At the r²SCAN level, MgMnSi (P4/nmm) shows a nearest neighbours (Mn–Si) of 2.49 Å and a nearest neighbours (Mg–Si) of 2.74 Å. At the HSE level, interstitial C in amorphous HfSiO4 (remark: this method failed its lab check; a learned potential made the glass) shows a standard deviation over sites of the transition level above valence band (+2/0) of 0.46 eV, a standard deviation over sites of the transition level above valence band (0/-2) of 0.28 eV, a standard deviation over sites of the transition level above valence band (-1/-3) of 0.32 eV, a standard deviation over sites of the transition level above valence band (+2/-1) of 0.23 eV and a standard deviation over sites of the transition level above valence band (0/-3) of 0.22 eV. According to vdW-DF3-opt1, Cu5RuAl6 (Cmmm) has a volume of 12.9 Å³ per atom. At the r²SCAN+D3(BJ) level, TiSn2Se6 (C2/m) shows a lowest optical phonon at the zone centre (negative if imaginary) of -108.6 cm⁻¹. At the r²SCAN level, YScRhCu (F-43m) shows a mean Bader basin volume (Y) of 14.7 Å³, a mean Bader basin volume (Sc) of 11.6 Å³, a mean Bader basin volume (Rh) of 27.5 Å³ and a mean Bader basin volume (Cu) of 20.6 Å³. At the r²SCAN level, Ti6AlBi2 (P-62m, hexagonal) shows a shear modulus of 54.8 GPa, a Young's modulus of 140 GPa, a Poisson ratio of 0.28, a density of 7.04 g/cm³, a hydrostatic bulk modulus of 105 GPa and a universal anisotropy index of 0.05. According to r²SCAN, MnFeCo6 (P4/mmm, tetragonal) has a volume of 11.3 Å³ per atom. At the r²SCAN+rVV10 level, NaHgAs (Fddd, orthorhombic) shows a field gradient Vzz (Na) of -0.90 ×10²¹ V/m², a field gradient's asymmetry (Na) of 0.29, a quadrupole coupling size (Na) of 2.26 MHz, a highest NQR line (Na) of 1.15 MHz, a field gradient Vzz (As) of -20.0 ×10²¹ V/m² and a field gradient's asymmetry (As) of 0.59. According to r²SCAN, LaRhZn2 (Pmmn, orthorhombic) has a states at the Fermi level per eV per atom of its element (La 5d) of 0.68, a states at the Fermi level per eV per atom of its element (La 4f) of 0.082, a states at the Fermi level per eV per atom of its element (Rh 4d) of 0.30 and a states at the Fermi level per eV per atom of its element (Zn 3d) of 0.008. At the HSE level, Hf4Nb4MgIn (Cmmm, orthorhombic) shows a density of states within about 0.2 eV of the Fermi level of 0.719 states/eV per atom. According to r²SCAN+U, lithium manganese hydroxysulfate (LiMn(SO4)(OH)) (P21/c, monoclinic) has a rms displacement at 298 K (H, a) of 0.135 Å, a rms displacement at 298 K (H, b) of 0.157 Å, a rms displacement at 298 K (H, c) of 0.170 Å, a rms displacement at 298 K (S, a) of 0.084 Å, a rms displacement at 298 K (S, b) of 0.085 Å and a rms displacement at 298 K (S, c) of 0.089 Å. According to r²SCAN, La3Pd2Ga2 (Pbcm, orthorhombic) has a states at the Fermi level per eV per atom of its element (La 5d) of 0.67, a states at the Fermi level per eV per atom of its element (La 4f) of 0.089, a states at the Fermi level per eV per atom of its element (Pd 4d) of 0.16, a states at the Fermi level per eV per atom of its element (Ga 4s) of 0.020 and a states at the Fermi level per eV per atom of its element (Ga 4p) of 0.56. At the HSE12 level, ZrPd2Al (Fm-3m) (on the lattice of ZrPd2In) (remark: without LO-TO splitting) shows a highest zone-center phonon frequency of 206 cm⁻¹. According to r²SCAN, LaCuBeSi2S7 (P31, trigonal) has a volume of 20.7 Å³ per atom. At the r²SCAN+rVV10 level, Ca3Sb2Te2S4 (R-3m, rhombohedral) shows a field gradient Vzz (Sb) of 0.54 ×10²¹ V/m², a field gradient's asymmetry (Sb) of 0.00, a quadrupole coupling size (Sb) of 7.06 MHz, a highest NQR line (Sb) of 2.12 MHz, a field gradient Vzz (Te) of 0.76 ×10²¹ V/m² and a field gradient's asymmetry (Te) of 0.00. According to r²SCAN with HSE06 band edges, F at the Te position in Cu2Al2TeSe3 (C2, monoclinic) has a transition level above valence band (+1/-1) of 1.54 eV and a transition level below conduction band (+1/-1) of 0.55 eV.